Calculated properties

hollandite Ir4KO8 (I4/m) was studied in r²SCAN, where its mean Bader effective charge QB of K equals 0.89 e, its mean Bader effective charge QB of Ir equals 1.70 e and its mean Bader effective charge QB of O equals -0.96 e.
Within r2SCAN+U, MoPaFeO6 (P-31c) is found to have a net spin moment of 0.33 Bohr magnetons per atom.
Within r²SCAN, Zn2In3Ga9 (Immm) is found to have an average Bader volume of Zn of 16.1 Å^3, an average Bader volume of In of 23.0 Å^3 and an average Bader volume of Ga of 19.0 Å^3.
Within r²SCAN, PaSr6O8 (Fm-3m) is found to have an E_form of -3.14 eV per atom.
Within PET-MAD-S 1.6 (machine-learned potential), Zn4SSe2Te (Pmm2) (under 4 GPa pressure) is found to have a volume per atom of 21.9 A^3/atom.
Within r2SCAN+rVV10, H3OBF4 (P-1) is found to have a 1s-projected electron count per H site in the occupied bands of 0.4, a band center ε_1s − E_VBM of occupied H states of -6.78 eV, a 2p-projected electron count per B site in the occupied bands of 0.8, a band center ε_2p − E_VBM of occupied B states of -4.03 eV, a 2p-projected electron count per O site in the occupied bands of 4.9 and a band center ε_2p − E_VBM of occupied O states of -4.35 eV.
CsSb2O4(PO4) (C2/m) was studied in r²SCAN, where its electron effective mass for density of states calculations equals 0.45 m_e, its Nc at room temperature equals 7.5e+18 per cm³, its splitting between the lowest and second-lowest conduction bands equals 0.63 eV, its mh equals 9.0 m_e, its valence-band density-of-states effective mass equals 17 m_e and its VB effective density of states at room temperature equals 1.7e+21 per cm³.
Within r2SCAN with HSE06 band edges, Li incorporated on the Ca sublattice in Hf4CaSr3O12 (Pm) (optimal growth conditions for forming the defect) is found to have a formation energy (EF = Eg/2) of 0.12 eV.
Within r²SCAN, PtMo12Ge3 (Pmmm) is found to have a 4d-projected electron count per Mo site in the occupied bands of 5.3, a mean energy of the filled molybdenum 4d states measured from the Fermi level of -2.95 eV, a 5d-projected electron count per Pt site in the occupied bands of 8.7, a mean energy of the filled platinum 5d states measured from the Fermi level of -4.47 eV, a 4s-projected electron count per Ge site in the occupied bands of 1.2 and a mean energy of the filled germanium 4s states measured from the Fermi level of -10.26 eV.
Within r²SCAN, AlNi2Y2 (C2/c) is found to have an electric field gradient Vzz at Al of -1.10 ×10²¹ V/m², a ηQ(Al) of 0.53, a magnitude of the Al quadrupole coupling constant of 3.89 MHz and an Al NQR frequency ν_NQR (highest line) of 1.11 MHz.
Within r²SCAN, PtSrSi3 (I4mm) is found to have a plasma frequency along the a axis of 5.1 eV and a ħω_p,c of 4.1 eV.
MoRh3Al2 (P4/mmm) (+1.5% uniaxial strain along [001], other dimensions held) was studied in r²SCAN, where its avg. NN distance rNN equals 2.602 Å, its minimum first-shell coordination distance d_min of Mo equals 2.770 Å and its maximum first-shell bond length around molybdenum equals 2.867 Å.
Within r2SCAN with spin–orbit coupling, negative charge carriers (e⁻) in AuCsF6 (R-3) (remark: The electrons are so heavy that they may hop rather than move in bands, which the calculation assumes) is found to have a Seebeck coefficient at room temperature and a carrier concentration of 1e+18 cm⁻³ of -811 uV/K, a Seebeck coefficient at room temperature and a carrier concentration of 1e+19 cm⁻³ of -612 uV/K, a Seebeck coefficient at room temperature and a carrier concentration of 1e+20 cm⁻³ of -414 uV/K and a Seebeck coefficient at room temperature and a carrier concentration of 1e+21 cm⁻³ of -217 uV/K.
Cu2Ba2Te2S (C2/m) was studied in r2SCAN+rVV10, where its magnitude of the S quadrupole coupling constant equals 12.5 MHz and its S NQR frequency ν_NQR (highest line) equals 6.27 MHz.
CmO2 (Fm-3m) ((111) plane strained biaxially by -1.5%) was studied in r²SCAN, where its net spin moment equals 2.00 Bohr magnetons per atom.
NpAg2Cs2Te4 (C2/m) was studied in r2SCAN+rVV10, where its magnitude of the Np spin magnetic moment with spin-orbit coupling equals 3.18 μB.